Simulation summary

Within r²SCAN+U, ZnNiCoF₆ (space group P-31c) (T/K = 300) is found to have a median mean free path of heat-carrying phonons of 25 nm, a median phonon group velocity (heat-carrying modes) of 2.9 km/s and a median heat-carrier lifetime of 8.0 ps.
Within DFT-r2SCAN, ordered Ge₀.₂₅Si₀.₇₅ (space group P-4m2) (T/K = 600) is found to have a median mean free path of heat-carrying phonons of 440 nm, a median phonon group velocity (heat-carrying modes) of 3.9 km/s and a median heat-carrier lifetime of 88 ps.
Within DFT-r2SCAN, Cs₂Li₂SiO₄ (space group P-1) (T/K = 300) is found to have a median mean free path of heat-carrying phonons of 13 nm, a median phonon group velocity (heat-carrying modes) of 1.9 km/s and a median heat-carrier lifetime of 8.3 ps.
Within DFT-r2SCAN, Sr₂GeO₄ (space group Fddd) (T/K = 300) is found to have a median mean free path of heat-carrying phonons of 36 nm, a median phonon group velocity (heat-carrying modes) of 2.7 km/s and a median heat-carrier lifetime of 11 ps.
TaNSe (space group R-3m) (T/K = 300) was studied in r²SCAN+rVV10, where its median mean free path of heat-carrying phonons equals 68 nm, its median phonon group velocity (heat-carrying modes) equals 2.5 km/s and its median heat-carrier lifetime equals 23 ps.
Sr₃Al₂As₄ (space group C2/c) (T/K = 300) was studied in r²SCAN+rVV10, where its median mean free path of heat-carrying phonons equals 34 nm, its median phonon group velocity (heat-carrying modes) equals 2.5 km/s and its median heat-carrier lifetime equals 12 ps.
CaNiPd3O8 (space group R-3m) (at 300 K) was studied in r²SCAN+U, where its median mean free path of heat-carrying phonons equals 80 nm, its median phonon group velocity (heat-carrying modes) equals 3.7 km/s and its median heat-carrier lifetime equals 19 ps.
Within DFT-r2SCAN, CaB₆O₁₀ (space group P2₁/c) (T/K = 300) is found to have a median mean free path of heat-carrying phonons of 10 nm, a median phonon group velocity (heat-carrying modes) of 2.4 km/s and a median heat-carrier lifetime of 4.2 ps.
purple gold (AuAl₂) (T/K = 300) was studied in DFT-r2SCAN, where its median mean free path of heat-carrying phonons equals 75 nm, its median phonon group velocity (heat-carrying modes) equals 2.1 km/s and its median heat-carrier lifetime equals 42 ps.
β-CeS₂ (T/K = 600) was studied in DFT-r2SCAN, where its median mean free path of heat-carrying phonons equals 11 nm, its median phonon group velocity (heat-carrying modes) equals 2.5 km/s and its median heat-carrier lifetime equals 4.1 ps.
Within DFT-r2SCAN, BaLu2S4 (space group Pnma) (at 300 K) is found to have a median mean free path of heat-carrying phonons of 49 nm, a median phonon group velocity (heat-carrying modes) of 2.2 km/s and a median heat-carrier lifetime of 20 ps.
Within DFT-r2SCAN, benitoite-type BaSnSi₃O₉ (T/K = 300) is found to have a median mean free path of heat-carrying phonons of 39 nm, a median phonon group velocity (heat-carrying modes) of 3.0 km/s and a median heat-carrier lifetime of 10 ps.